Simulation summary

crystal & space group & system & method & result \\
\hline
YBO2Te & Cmc21 & (110) surface, ending in Te over Y, from the bulk band edges & DFT (r2SCAN) & surface ionization energy 4.93 eV \\
AgAu$_{7}$Al$_{2}$ & I4/mmm & - & DFT (r2SCAN) & unscreened plasma energy of free electrons 7.17 eV; plasmonic quality −ε1/ε2 at 633 nm 2.9; sunlight absorbed by an opaque piece 17 %; daylight through a 10 nm film 38 %; width of hyperbolic range 0.00 eV; mean interband ε2 from 800 to 2500 nm 51 \\
Mg$_{30}$ZnCoO$_{32}$ & P4/mmm & - & r²SCAN+U & site moments (Co) 2.61 μB \\
Hf$_{3}$Pd$_{4}$Bi$_{2}$Sb$_{2}$ & I-42m & at a temperature of 600 K & DFT (r2SCAN) & median free path (heat carriers) 49 nm; median speed (heat carriers) 1.9 km/s; median lifetime (heat carriers) 23 ps \\
LaInS$_{3}$ & Pnma & S$_{\mathrm{i}}$ center, under the most favorable growth conditions for the defect & r²SCAN with HSE06 band edges & formation energy with Fermi level at valence band top (charge +2) 0.78 eV; formation energy with Fermi level at valence band top (charge +1) 1.55 eV; formation energy with Fermi level at valence band top (charge 0) 1.94 eV; formation energy with Fermi level at valence band top (charge -2) 6.29 eV \\
K$_{3}$MnU$_{2}$Se$_{6}$ & C2/m & - & r²SCAN+rVV10 & nearest neighbours (Mn–Se) 2.81 Å; nearest neighbours (U–Se) 2.87 Å; nearest neighbours (K–Se) 3.25 Å \\
alpha-HfNI & - & - & r²SCAN+rVV10 & energy above hull 0.0 meV/atom; cohesive energy 5.99 eV/atom; density 7.45 g/cm³; formation energy with spin-orbit coupling -1.670 eV/atom \\
HfSeS2 & P21/m & - & HSE06+D3 & calculated least direct gap 1.17 eV; density 6.43 g/cm³; energy above competing phases 57 meV/atom \\